Simulation summary

- Ga$_2$Hf$_5$N$_6$ (P$\bar{3}$m1): DFT (r2SCAN) unit cell volume 169.4 Å³, number of formula units Z 1
- MgFe3CuAs4 (P-43m): DFT (r2SCAN) unit cell volume (9 atoms) 186.6 Å³